[DFT-r2SCAN] Ta3VC4 (space group R-3m): unit cell volume (hexagonal axes) = 255.4 Å³, number of atoms in the cell = 24
[DFT-PBEsol] tin silicide (SnSi₂) (space group P1̄, No. 2): unit cell volume = 145.4 Å³, number of atoms in the cell = 6
[DFT-PBEsol] tantalum tungsten molybdenum arsenide (TaWMoAs₃) (space group P3m1, No. 156): unit cell volume (Z = 1) = 97.39 Å³
[PET-MAD-S 1.6 (machine-learned potential)] BaScAuTe3 (space group P21/m): unit cell volume (Z = 2) = 377.0 Å³
[PET-MAD-S 1.6 (machine-learned potential)] Ga₂In₂As₃Sb (space group Cmm2, No. 35): unit cell volume (16 atoms) = 433.2 Å³
[DFT-PBEsol] ramsdellite manganese dioxide (space group Pnma, No. 62): unit cell volume = 117.3 Å³, number of atoms in the cell = 12, volume per atom = 9.778 Å³
[DFT-PBEsol] manganese iron oxide (MnFeO₃) (space group R3c, No. 161) (remark: not the ground state): unit cell volume (hexagonal axes, 30 atoms) = 284.1 Å³, volume per atom = 9.469 Å³
[DFT-r2SCAN] MgRu₂Ga₂ intermetallic (space group P4/mbm, No. 127): unit cell volume = 146.9 Å³, number of formula units Z = 2